{"formula": "cubic perovskite CaZrO3", "xc": "PET-OMAD-S (machine-learned potential)", "unit-cell volume [Å³]": 68.68, "number of formula units Z": 1}
{"formula": "C2N2S", "sg": "Pbca", "xc": "HSE06+D3", "unit-cell volume (Z = 8) [Å³]": 844.8, "volume per atom [Å³]": 21.12}
{"formula": "ScAl3O6", "sg": "R3", "xc": "DFT-PBE", "unit-cell volume (hexagonal axes) [Å³]": 284.2, "number of formula units Z": 3}
{"formula": "ThCr2Si2-type SrRh2As2", "xc": "DFT-PBEsol", "unit-cell volume (Z = 2) [Å³]": 193.1}
{"formula": "KLiP2O6", "sg": "P21/c", "xc": "DFT-r2SCAN", "unit-cell volume [Å³]": 1109, "number of formula units Z": 8, "volume per atom [Å³]": 13.86}
{"formula": "LiMg2Ge", "sg": "Fm-3m", "xc": "PW91", "unit-cell volume (16 atoms) [Å³]": 310.6}
{"formula": "LiGaS2", "sg": "Pna21", "xc": "HSEsol", "unit-cell volume [Å³]": 314.2, "number of formula units Z": 4, "volume per atom [Å³]": 19.64}
{"formula": "Ba2ThSnO6", "sg": "R-3", "xc": "DFT-r2SCAN", "unit-cell volume (hexagonal axes, 30 atoms) [Å³]": 486.9}
{"formula": "ordered NaZnAs0.5Sb0.5", "sg": "P4mm", "xc": "DFT-PBEsol", "unit-cell volume (6 atoms) [Å³]": 131.4, "volume per atom [Å³]": 21.90}
{"formula": "fcc Y", "sg": "Fm-3m", "xc": "PET-OMAD-S (machine-learned potential)", "unit-cell volume [Å³]": 123.1, "number of atoms in the cell": 4}
{"formula": "AuGaSeTe", "sg": "I212121", "xc": "DFT-PBEsol", "unit-cell volume (16 atoms) [Å³]": 428.7}
{"formula": "BeZnTe2", "sg": "P-4m2", "xc": "DFT-r2SCAN", "unit-cell volume [Å³]": 102.1, "number of formula units Z": 1}
{"formula": "ordered Hf0.5Zr0.5", "sg": "C2/m", "xc": "PET-OMAD-S (machine-learned potential)", "unit-cell volume [Å³]": 176.6, "number of atoms in the cell": 8}
{"formula": "cubic Li3Bi", "sg": "Fm-3m", "xc": "DFT-PBEsol", "unit-cell volume (Z = 4) [Å³]": 298.9}
{"formula": "CoTiF6", "sg": "Fm-3m", "xc": "DFT-r2SCAN", "remark": "not the ground state", "unit-cell volume [Å³]": 462.3, "number of formula units Z": 4, "volume per atom [Å³]": 14.45}
{"formula": "CaAl2Po4", "sg": "I422", "xc": "PET-MAD-S 1.6 (machine-learned potential)", "unit-cell volume [Å³]": 483.4, "number of formula units Z": 2}
{"formula": "Cr3Si-type Ta3Pt", "xc": "MACE-MPA-0 (machine-learned potential)", "unit-cell volume (8 atoms) [Å³]": 136.7, "volume per atom [Å³]": 17.08}
{"formula": "Ti6C2O", "sg": "P42/mnm", "xc": "DFT-r2SCAN", "unit-cell volume (Z = 2) [Å³]": 229.8}
{"formula": "CrNiB8", "sg": "C2/m", "xc": "DFT-PBEsol", "unit-cell volume (20 atoms) [Å³]": 149.6}
{"formula": "2H-GaSb", "xc": "MACE-MPA-0 (machine-learned potential)", "unit-cell volume [Å³]": 118.9, "number of atoms in the cell": 4}
{"formula": "RuCu8", "sg": "I4/mmm", "xc": "PET-OMat-S (machine-learned potential)", "unit-cell volume (Z = 2) [Å³]": 218.6}
{"formula": "Co25Ni4", "sg": "I-43m", "xc": "DFT-r2SCAN", "unit-cell volume [Å³]": 629.3, "number of formula units Z": 2, "volume per atom [Å³]": 10.85}
{"formula": "CuNiAl4Ru4", "sg": "P4/m", "xc": "MS-PBEl", "unit-cell volume (Z = 1) [Å³]": 129.2, "volume per atom [Å³]": 12.92}
{"formula": "Ta2Co5Ir", "sg": "P4/mmm", "xc": "DFT-r2SCAN", "unit-cell volume [Å³]": 99.76, "number of formula units Z": 1}